compound & symmetry & functional & result & experimental value \\
\hline
orthorhombic SbSeI & Pnma & r²SCAN+rVV10 & modulus of rigidity 11.0 GPa; tensile modulus 28.1 GPa; Poisson's ratio σ 0.28; volumetric mass density 5.66 g cm⁻³; bulk modulus 20.0 GPa; A_U 1.1 & density 5.88 g/cm³ (298 K, X-ray) \\
rhombohedral Sc₂AsO & R3̄m & r2SCAN & modulus of rigidity 67.3 GPa; tensile modulus 170 GPa; Poisson's ratio σ 0.27; volumetric mass density 4.87 g cm⁻³; bulk modulus 121 GPa; A_U 0.43 & - \\
monoclinic Al₂InPd₈ & C2/m & r2SCAN & modulus of rigidity 47.0 GPa; tensile modulus 129 GPa; Poisson's ratio σ 0.37; volumetric mass density 10.2 g cm⁻³; bulk modulus 163 GPa; A_U 1.1 & - \\
trigonal PuNaRbCl₆ & P3̄1c & r²SCAN+rVV10 & modulus of rigidity 4.3 GPa; tensile modulus 11.6 GPa; Poisson's ratio σ 0.34; volumetric mass density 3.22 g cm⁻³; bulk modulus 10.6 GPa; A_U 4.4 & - \\
triclinic C₁₆H₁₂O & P1̄ & r²SCAN+rVV10 & modulus of rigidity 5.3 GPa; tensile modulus 13.7 GPa; Poisson's ratio σ 0.30; volumetric mass density 1.38 g cm⁻³; bulk modulus 11.2 GPa; A_U 2.3 & - \\
tetragonal AuPd₂₃Sr₈O₃₂ & I4̄m2 & r2SCAN & modulus of rigidity 70 GPa; tensile modulus 184 GPa & - \\
triclinic Fe₂Sc₃Ge₄ & P1̄ & r2SCAN & modulus of rigidity 58.2 GPa; tensile modulus 146 GPa; Poisson's ratio σ 0.25; volumetric mass density 5.77 g cm⁻³; bulk modulus 97.9 GPa; A_U 0.95 & - \\
tetragonal WTa₂Ti & P4/mmm & r2SCAN & modulus of rigidity 71.6 GPa; tensile modulus 192 GPa; Poisson's ratio σ 0.34; volumetric mass density 14.4 g cm⁻³; bulk modulus 198 GPa; A_U 0.01 & - \\
MgGaAlTe2Se2 & P1 & r²SCAN+rVV10 & modulus of rigidity 18.9 GPa; tensile modulus 48.0 GPa; Poisson's ratio σ 0.27; volumetric mass density 4.44 g cm⁻³; bulk modulus 34.9 GPa; A_U 1.4 & - \\
orthorhombic Zn₃CuSc₂ & Pmm2 & r2SCAN & modulus of rigidity 53.0 GPa; tensile modulus 133 GPa; Poisson's ratio σ 0.25; volumetric mass density 5.81 g cm⁻³; bulk modulus 86.9 GPa; A_U 0.32 & - \\
RuO4 & I-43m & r2SCAN & modulus of rigidity 3 GPa; tensile modulus 9 GPa & - \\
Sr2Au2Bi & Cmmm & r²SCAN+rVV10 & modulus of rigidity 23.1 GPa; tensile modulus 60.1 GPa; Poisson's ratio σ 0.30; volumetric mass density 9.27 g cm⁻³; bulk modulus 48.3 GPa; A_U 0.30 & - \\